Calculated properties

| Formula | Symmetry | Method | Result |
|---|---|---|---|
| monoclinic Si<sub>4</sub>TaW | C2/m | DFT-PBE | volume of the unit cell (12 atoms) 170.2 Å³; volume per atom 14.18 Å³ |
| cubic IrZn<sub>2</sub> | Fm-3m | AM05+SOC | volume of the unit cell 197.8 Å³; number of atoms in the cell 12; volume per atom 16.49 Å³ |
| K4InBrCl4 | Cm | hybrid DFT (HSE06) | volume of the unit cell 666.5 Å³; number of formula units Z 2 |
| monoclinic AgCu<sub>2</sub>F<sub>8</sub>Sn | C2/m | DFT (r2SCAN) | volume of the unit cell (24 atoms) 338.2 Å³ |
| tetragonal vanadium oxydifluoride | I4cm | PBE0 | volume of the unit cell (16 atoms) 216.5 Å³ |
| TlH6As3O11 | C2/m | DFT (r2SCAN) | volume of the unit cell 1001 Å³; number of atoms in the cell 84 |
| cubic CrIrSi<sub>2</sub> | Pm-3m | DFT (r2SCAN) | volume of the unit cell (Z = 4) 193.8 Å³ |
| orthorhombic GaInN<sub>4</sub>Sc<sub>2</sub> | Pmm2 | DFT (LDA) | volume of the unit cell 87.30 Å³; number of formula units Z 1 |
| monoclinic As<sub>5</sub>InPt<sub>3</sub> | P2<sub>1</sub>/c | r²SCAN+rVV10 | volume of the unit cell 672.5 Å³; number of formula units Z 4 |
| Sr10Ca | C2/m | DFT (r2SCAN) | volume of the unit cell 1227 Å³; number of atoms in the cell 22 |
| triclinic Br<sub>8</sub>Li<sub>2</sub>PaPb | P-1 | r²SCAN+rVV10 | volume of the unit cell 382.8 Å³; number of atoms in the cell 12; volume per atom 31.90 Å³ |
| tetragonal Cu<sub>6</sub>IrNi | P4/mmm | vdW-DF-cx | volume of the unit cell (Z = 1) 93.90 Å³ |
| α-NiS | P63/mmc | MACE-MPA-0 (machine-learned potential) | volume of the unit cell 53.87 Å³; number of atoms in the cell 4; volume per atom 13.47 Å³ |
| Ca2Ag3Au3Ga4 | Imm2 | r²SCAN+SOC | volume of the unit cell (24 atoms) 465.7 Å³ |
| triclinic Au<sub>2</sub>O<sub>3</sub>Sn<sub>2</sub> | P1 | r²SCAN+rVV10 | volume of the unit cell 1123 Å³; number of formula units Z 11 |
| triclinic K<sub>4</sub>O<sub>3</sub>Zn | P-1 | DFT (r2SCAN) | volume of the unit cell (32 atoms) 610.9 Å³ |